Simulation summary

the Wannier-Mott model (on r²SCAN's masses and permittivity) gives NaBaInAs2 (Cmc21) an exciton Bohr radius (Wannier-Mott model) of 62.1 Å and an exciton binding energy E_b (Wannier–Mott model) of 0.011 eV.
the Wannier-Mott model (on r²SCAN's masses and permittivity) gives Cu2 Ga1 In1 S4 (No. 82) an exciton Bohr radius (Wannier-Mott model) of 41.2 Å and an exciton binding energy E_b (Wannier–Mott model) of 0.022 eV.
the Wannier-Mott model (on r²SCAN's masses and permittivity) gives F2 In3 N5 Zn4 (No. 119) an exciton Bohr radius (Wannier-Mott model) of 47.0 Å and an exciton binding energy E_b (Wannier–Mott model) of 0.023 eV.
the Wannier-Mott model (on r²SCAN's masses and permittivity) gives molybdenum(IV) selenide (No. 187) an exciton Bohr radius (Wannier-Mott model) of 10.1 Å and an exciton binding energy E_b (Wannier–Mott model) of 0.072 eV.
the Wannier-Mott model (on r²SCAN's masses and permittivity) gives Ga1 I5 Sn2 (No. 140) an exciton Bohr radius (Wannier-Mott model) of 17.2 Å and an exciton binding energy E_b (Wannier–Mott model) of 0.052 eV.
the Wannier-Mott model (on r²SCAN's masses and permittivity) predicts that O3 Rb2 Sn2 (No. 166) has an exciton Bohr radius (Wannier-Mott model) of 16.1 Å and an exciton binding energy E_b (Wannier–Mott model) of 0.103 eV.